Simulation summary

crystal; symmetry; method; mass that the first step gives off as Zn [%]
Zn2AuInO4; R-3m; r²SCAN; 12.9